1. SnAuF (C2, no. 5): DFT-r2SCAN volume of the unit cell 235.7 Å³, number of atoms in the cell 12
2. hexagonal dilithium peroxide (P63/mmc, no. 194): r2SCAN+D3(BJ)-ATM conventional cell volume 62.70 Å³, number of atoms in the cell 8
3. barium zinc oxide (BaZnO2) (R-3m, no. 166): PET-OMAD-S (machine-learned potential) unit cell volume (hexagonal axes) 263.0 Å³, number of formula units Z 3
4. IrTiCa (P4/nmm, no. 129): DFT-r2SCAN volume of the conventional unit cell (Z = 2) 132.8 Å³
5. CoRhRu2 (P2/m, no. 10): DFT-r2SCAN unit cell volume 51.24 Å³, number of atoms in the cell 4
6. α-cristobalite silicon(IV) oxide: Tersoff (force field) volume of the conventional unit cell (12 atoms) 183.7 Å³
7. InScO2ClBr (Pmm2, no. 25): r2SCAN+D3(BJ) cell volume 119.2 Å³, number of formula units Z 1
8. NaCl-type calcium monotelluride: SOGGA cell volume 247.4 Å³, number of formula units Z 4